Task: estimate the r2SCAN+D3(BJ) result for ScSbSe$_2$Te (space group R3m, #160).
Answer: conventional cell volume (hexagonal axes) 403.9 Å³ and number of formula units Z 3

Task: estimate the r2SCAN result for CaSiP$_2$ (space group I$\bar{4}$2d, #122).
Answer: conventional cell volume 346.4 Å³, number of atoms in the cell 16 and volume per atom 21.65 Å³

Q: What does PBEsol give for V$_6$Mn$_4$CoPd (space group I4/mmm, #139)?
A: The conventional cell volume is 286.0 Å³, the number of formula units Z is 2 and the volume per atom is 11.92 Å³.

Task: estimate the r2SCAN result for LiLuS$_2$ (space group R$\bar{3}$m, #166).
Answer: conventional cell volume (hexagonal axes) 232.8 Å³, number of atoms in the cell 12 and volume per atom 19.40 Å³

Task: estimate the AM05 result for wurtzite CdS (space group P63mc).
Answer: conventional cell volume (Z = 2) 100.2 Å³ and volume per atom 25.06 Å³

Task: estimate the PBE result for Cr$_{23}$C$_6$ (space group Fm$\bar{3}$m, #225).
Answer: conventional cell volume (Z = 4) 1172 Å³ and volume per atom 10.10 Å³

Task: estimate the r2SCAN+rVV10 result for C28H24N2O4Se4 (space group P-1).
Answer: conventional cell volume (62 atoms) 643.9 Å³

Q: What does EAM (force field) give for L11 CuPt (space group R$\bar{3}$m, #166)?
A: The conventional cell volume (hexagonal axes, 6 atoms) is 76.86 Å³.

Q: What does rVV10 give for C$_4$H$_5$NO$_4$S (space group P$\bar{1}$, #2)?
A: The conventional cell volume (Z = 2) is 297.7 Å³ and the volume per atom is 9.922 Å³.

Task: estimate the r2SCAN+rVV10 result for Ca2MnO3 (space group Immm).
Answer: conventional cell volume (Z = 2) 150.4 Å³

Q: What does HSE06 give for wurtzite BSb?
A: The conventional cell volume is 71.16 Å³ and the number of formula units Z is 2.

Q: What does PET-MAD-S 1.6 (machine-learned potential) give for Ti$_4$Ta$_2$MoWSi$_8$ (space group Amm2, #38)?
A: The conventional cell volume is 472.7 Å³ and the number of formula units Z is 2.

Task: estimate the r2SCAN result for TaNb6WC4 (space group P3m1).
Answer: conventional cell volume 166.3 Å³ and number of formula units Z 1

Task: estimate the vdW-DF-cx result for TiNb$_2$Te$_6$ (space group C2/m, #12).
Answer: conventional cell volume (Z = 2) 460.1 Å³

Task: estimate the r2SCAN result for Rh$_4$As$_3$Te$_5$ (space group R3, #146).
Answer: conventional cell volume (hexagonal axes) 744.5 Å³ and number of atoms in the cell 36

Q: What does PBEsol give for Ti$_3$Nb$_3$C$_4$ (space group P3m1, #156)?
A: The conventional cell volume (10 atoms) is 126.4 Å³ and the volume per atom is 12.64 Å³.